Calculated properties

PET-OMat-S (machine-learned potential) gives C2HfZr in P4/mmm a volume of the unit cell of 51.17 Å³, a number of formula units Z of 1 and a volume per atom of 12.79 Å³.
r²SCAN gives columbite MgNb2O6 a volume of the unit cell (Z = 4) of 408.6 Å³.
r²SCAN predicts that TiMoNiAl5 in P2 has a unit-cell volume of 116.3 Å³, a number of formula units Z of 1 and a volume per atom of 14.53 Å³.
r²SCAN predicts that HgIn5Pt6 in Imm2 has a cell volume of 493.4 Å³ and a number of atoms in the cell of 24.